Calculated properties

At the r²SCAN level, a H interstitial paired with N at a substitutional site (H(i)–N(C)) in carbon (Fd-3m, cubic) shows a transition level above valence band (+1/0) of 0.42 eV.

According to DD-RSH-CAM, a H interstitial (H(i)) in edgarbaileyite (Hg6Si2O7) (remark: further charges may be stable) has a transition level above valence band (+1/-1) of 2.45 eV and a transition level below conduction band (+1/-1) of 0.34 eV.

At the HSE level, an O self-interstitial (O(i)) in gamma-yttrium pyrosilicate shows a transition level above valence band (+2/+1) of 0.62 eV, a transition level below conduction band (+2/+1) of 6.10 eV, a transition level above valence band (+1/0) of 0.98 eV, a transition level below conduction band (+1/0) of 5.74 eV, a transition level above valence band (0/-2) of 2.90 eV and a transition level below conduction band (0/-2) of 3.82 eV.

At the r2SCAN+rVV10 with HSE06 band edges level, an Er vacancy (V(Er)) in spinel MgEr2Se4 (remark: further charges may be stable; 4f levels left out) shows a transition level above valence band (-2/-3) of 1.38 eV and a transition level below conduction band (-2/-3) of 0.80 eV.

According to HSE, S incorporated on the O sublattice (S(O)) in α-quartz silica (P3221, trigonal) has a transition level above valence band (+1/0) of 1.55 eV and a transition level below conduction band (+1/0) of 6.23 eV.

According to HSE, a H interstitial (H(i)) in AgBaP3O9 (P212121, orthorhombic) has a transition level above valence band (+1/-1) of 3.21 eV and a transition level below conduction band (+1/-1) of 1.92 eV.

According to HSE, N incorporated on the O sublattice (N(O)) in C16H13ClO2S (P-1, triclinic) (Wyckoff position 2i (0.16, 0.33, 0.49)) has a transition level above valence band (0/-1) of 1.46 eV and a transition level below conduction band (0/-1) of 2.02 eV.

At the DD-RSH-CAM level, Li incorporated on the Zn sublattice (Li(Zn)) in ZrCuSiAs-type ZnLaAsO (P4/nmm, tetragonal) shows a transition level above valence band (0/-1) of 0.01 eV and a transition level below conduction band (0/-1) of 1.55 eV.

At the HSE level, a H interstitial (H(i)) in Zr7Ba2O16 (R-3, rhombohedral) shows a transition level above valence band (+1/-1) of 4.00 eV and a transition level below conduction band (+1/-1) of 1.43 eV.

At the r2SCAN with HSE06 band edges level, F on O's site in SrLaMgTaO6 (Pc) (site 2a at 0.0 0.48 0.79) (remark: further charges may be stable) shows a transition level above valence band (+1/0) of 4.90 eV and a transition level below conduction band (+1/0) of 0.90 eV.

According to r2SCAN with HSE06 band edges, antisite N on the Al sublattice (N(Al)) in ordered Ga0.25Al0.75N (Pm, monoclinic) (at (1.0, 0.5, 0.5) on the 1b Wyckoff position) has a transition level above valence band (+2/+1) of 1.14 eV, a transition level below conduction band (+2/+1) of 3.79 eV, a transition level above valence band (+1/0) of 2.23 eV, a transition level below conduction band (+1/0) of 2.70 eV, a transition level above valence band (0/-1) of 2.77 eV and a transition level below conduction band (0/-1) of 2.16 eV.

According to r2SCAN+rVV10 with HSE06 band edges, O incorporated on the P sublattice (O(P)) in Sn2Ba3P4 (P21/c, monoclinic) (4e site (0.07, 0.68, 0.2)) (remark: further charges may be stable) has a transition level above valence band (+1/-1) of 0.85 eV and a transition level below conduction band (+1/-1) of 0.49 eV.

At the DD-RSH-CAM level, P incorporated on the Ge sublattice (P(Ge)) in RhNbGe (F-43m, cubic) (remark: further charges may be stable) shows a transition level above valence band (+1/0) of 1.06 eV and a transition level below conduction band (+1/0) of 0.00 eV.

At the HSE level, C incorporated on the N sublattice (C(N)) in Ga2MgGeN4 (I-42m, tetragonal) shows a transition level above valence band (+1/0) of 0.05 eV, a transition level below conduction band (+1/0) of 3.38 eV, a transition level above valence band (0/-1) of 1.73 eV and a transition level below conduction band (0/-1) of 1.70 eV.

At the HSE level, Ge on P's site in MgGeP2 (I-42d) shows a transition level above valence band (+1/0) of 0.41 eV, a transition level below conduction band (+1/0) of 1.70 eV, a transition level above valence band (0/-1) of 1.05 eV and a transition level below conduction band (0/-1) of 1.06 eV.

At the r2SCAN with HSE06 band edges level, a Ho self-interstitial (Ho(i)) in zircon-type holmium arsenate (remark: 4f levels left out) shows a transition level above valence band (+3/+1) of 2.94 eV, a transition level below conduction band (+3/+1) of 3.13 eV, a transition level above valence band (+1/-1) of 4.37 eV and a transition level below conduction band (+1/-1) of 1.71 eV.

According to HSE, a Zn self-interstitial (Zn(i)) in LN-type zinc metastannate (remark: further charges may be stable) has a transition level above valence band (+2/+1) of 3.09 eV, a transition level below conduction band (+2/+1) of 0.05 eV, a transition level above valence band (+1/0) of 3.13 eV and a transition level below conduction band (+1/0) of 0.01 eV.

At the DD-RSH-CAM level, Li incorporated on the Zn sublattice (Li(Zn)) in ZnCaSrP2 (Cmc21, orthorhombic) shows a transition level above valence band (0/-1) of 0.02 eV and a transition level below conduction band (0/-1) of 1.19 eV.

According to DD-RSH-CAM, a Se self-interstitial (Se(i)) in ordered ZrSe0.5S1.5 (C2/m, monoclinic) (remark: further charges may be stable) has a transition level above valence band (0/-2) of 1.34 eV and a transition level below conduction band (0/-2) of 0.16 eV.

At the r2SCAN with HSE06 band edges level, an O self-interstitial (O(i)) in zircon-type BVO shows a transition level above valence band (+1/0) of 0.74 eV, a transition level below conduction band (+1/0) of 3.00 eV, a transition level above valence band (0/-2) of 1.89 eV and a transition level below conduction band (0/-2) of 1.85 eV.

According to HSE, an O self-interstitial (O(i)) in SnTiO3 (P21/m, monoclinic) has a transition level above valence band (0/-2) of 1.74 eV and a transition level below conduction band (0/-2) of 1.35 eV.

At the HSE level, a H interstitial paired with C incorporated on the Si sublattice (H(i)–C(Si)) in zincblende Si0.5Ge0.5 (F-43m, cubic) (long-range-ordered alloy) (remark: C_Si–H_i(+1) can rearrange into a lower defect; C_Si–H_i can rearrange into a lower defect) shows a transition level above valence band (+1/0) of 0.16 eV and a transition level below conduction band (+1/0) of 0.93 eV.

At the HSE level, In on Hf's site next to Sn on Hf's site in monoclinic HfO2 (P21/c) shows a transition level above valence band (0/-1) of 0.56 eV, a transition level below conduction band (0/-1) of 5.13 eV, a transition level above valence band (-1/-3) of 4.68 eV and a transition level below conduction band (-1/-3) of 1.01 eV.

At the r2SCAN with HSE06 band edges level, antisite C on the O sublattice (C(O)) in aluminum tetraoxycarbide (Cmc21, orthorhombic) (on the 4a site, fractional coordinates 0, 0.2, 0.84) shows a transition level above valence band (+4/+3) of 0.47 eV, a transition level below conduction band (+4/+3) of 4.72 eV, a transition level above valence band (+1/0) of 1.92 eV, a transition level below conduction band (+1/0) of 3.26 eV, a transition level above valence band (0/-1) of 2.35 eV and a transition level below conduction band (0/-1) of 2.83 eV.